Formula; Symmetry; Theory; Result
chalcopyrite zinc silicon diarsenide; I-42d, no. 122; r²SCAN; "fixed-lattice dE_CBM/dT at room temperature -0.22 meV/K; ZPR_c at fixed lattice constants -37 meV; conduction band edge shift at room temperature (fixed lattice) -83 meV"
monoclinic AlNbO4; C2/m; r²SCAN; "VBM shift per unit temperature at room temperature excluding lattice expansion 0.34 meV/K; zero-point renormalization of the valence band maximum at fixed lattice parameters 369 meV; phonon-induced shift of the valence band top at room temperature in a fixed cell 418 meV"
olivine-type dicalcium germanate; -; r²SCAN; "fixed-lattice dE_CBM/dT at room temperature -0.30 meV/K; ZPR_c at fixed lattice constants -187 meV; conduction band edge shift at room temperature (fixed lattice) -232 meV"